* V5GaSi2 (space group I4/mcm): r2SCAN ΔE$_{f}$ -0.48 eV atom⁻¹
* orthorhombic Pd$_{2}$RhZr$_{3}$ (space group Cmmm, No. 65): r2SCAN shear modulus of elasticity 18.5 GPa, Young's modulus 53.5 GPa, Poisson ratio 0.44, ρ 8.92 g/cm³, B 150 GPa, A^U 1.9
* monoclinic CuSbTe$_{3}$ (space group P2$_{1}$/m, No. 11): r2SCAN+rVV10 V/N 28.5 Å³ per atom
* hexagonal Sr$_{9}$O$_{7}$ (space group P$\bar{6}$m2, No. 187): r2SCAN+rVV10 ΔE$_{f}$ -2.58 eV atom⁻¹
* orthorhombic CdTl$_{2}$Br$_{2}$Cl$_{2}$ (space group Ama2, No. 40): r2SCAN+rVV10 electron band mass 1.10 m0
* cubic AlF$_{3}$ (space group Im$\bar{3}$, No. 204): r2SCAN ⟨q$_{Bader}$⟩(Al) 2.66 e, ⟨q$_{Bader}$⟩(F) -0.89 e
* tetragonal AlPdCaSi$_{2}$ (space group I$\bar{4}$m2, No. 119): PBEsol wavenumber of the lowest-lying optical phonon at the Brillouin zone centre (negative if imaginary) 97.37 1/cm
* Sc3Ag2Al (space group Cmmm): r2SCAN average Bader volume per Sc atom 12.3 Å^3, average Bader volume per Ag atom 27.8 Å^3, average Bader volume per Al atom 26.5 Å^3